Computed values

crystal, space group, system, theory, result
Ba4B2ON4, No. 64, substitutional carbon on the oxygen site, r2SCAN with HSE06 band edges, free-to-bound emission linewidth at 300 K (electron capture in charge state +1) 0.46 eV
Na3Cd2Cl7, No. 36, -, r2SCAN meta-GGA, computed band gap 3.85 eV
ScMgPd2, No. 123, -, r2SCAN meta-GGA, ħω_p 6.2 eV; rms electron speed at E_F 0.78 ×10⁶ m/s; D(E_F) including both spins 0.42 per eV per atom; λ_e-ph 0.24; transport e-ph coupling strength (λ_tr) 0.30; λ_tr-weighted median phonon energy 10 meV
Tl3BiTe, No. 11, -, r2SCAN+rVV10, small-sphere absorption in water over the 400–700 nm range 10 μm²/μm³; small-sphere absorption in water over the 700–1350 nm range 2.7 μm²/μm³